Crystal; Space group; System; Method; Remark; Result
SnPbGe2Te6; P312; (0001) biaxial strain, ε = +1%; rVV10; without LO-TO splitting; ω_max(Γ) 245 cm⁻¹
GaS2; P-1; -; HSE06; -; "clamped-ion dielectric permittivity ε(∞) 5.09; index of refraction (n) 2.26; birefringence Δn 0.357; electronic zero-frequency reflectivity R(0) 0.149; high-frequency polarizability α∞ 9.17 Å³ per formula unit"
crystalline PtW on top of a-HfO2, with 2 interfacial O atoms per nm²; -; -; r2SCAN with HSE06 band edges; "a learned potential made the glass; doubtful"; p-type barrier height 3.305 eV
LaTa3O9; C2/m; -; r2SCAN shifted to the HSE06 gap; -; "energy at which direct absorption first reaches 1 per micrometre 4.37 eV; calculated offset of the absorption onset above the band gap 0.55 eV; energy at which direct absorption first reaches 10 per micrometre 4.96 eV; direct optical absorption coefficient α at λ = 589 nm 0.00 per μm; photovoltaic efficiency limit of a 0.5 μm film from direct optical transitions 0.0 %"
CsK4ClI4; Immm; -; PBEsol; -; CBM effective mass 0.35 m_e
Sc5InN6; P-3m1; -; PBEsol; -; bulk modulus 208 GPa
Fe4Au; I4/m; -; r²SCAN; -; "imaginary part of the dielectric constant due to interband transitions at 0.5 eV 64; imaginary part of the dielectric constant due to interband transitions at 0.75 eV 28; imaginary part of the dielectric constant due to interband transitions at 1 eV 23; imaginary part of the dielectric constant due to interband transitions at 1.25 eV 22; imaginary part of the dielectric constant due to interband transitions at 1.5 eV 21; imaginary part of the dielectric constant due to interband transitions at 2 eV 15"
orthorhombic AgCNS; -; uniaxially strained by -1% along [001]; HSE06; -; calculated lowest direct band-gap energy E_dir 3.588 eV